{"formula": "hexagonal Cs2CO3 (cesium carbonate)", "sg": "P6_3/mmc", "xc": "r2SCAN meta-GGA", "gap slope with pressure [meV/GPa]": 222, "calculated gap slope with log volume [eV]": -5.25, "calculated least direct gap slope with log volume [eV]": -5.25, "hydrostatic bulk modulus [GPa]": 23.7}
{"formula": "trigonal TiSeO", "sg": "P3_1", "case": "using the GeSeO cell parameters", "xc": "r2SCAN meta-GGA", "elastic constant C44 [GPa]": -4.70}